Simulation summary

According to r2SCAN+U, PuCs2Cl4 [I4/mmm] has a volume magnetization μ_0M of 0.26 T. According to r2SCAN+U, NpInCsF6 [P312] has a volume magnetization μ_0M of 0.16 T. At the r2SCAN level, V2NiPd6 [Fmmm] shows a volume magnetization μ_0M of 0.25 T and a spin polarization at the Fermi level of 52 %. According to r2SCAN, Sc11Rh4In9 [Cmmm] has a volume magnetization μ_0M of 0.021 T and a spin polarization at the Fermi level of 1 %.